- Sn11AsS24 (R-3): r2SCAN+rVV10 crystal density 4.33 g/cm³, decomposition energy (negative if stable) 24 meV per atom, E_coh 3.66 eV per atom
- Ti5Sn3O16 (P-4m2, tetragonal): r2SCAN+U crystal density 4.80 g/cm³, decomposition energy (negative if stable) 52 meV per atom